r2SCAN+rVV10 gives RaThBr6 (space group Cmme) a unit cell volume of 1083 Å³ and a number of atoms in the cell of 32.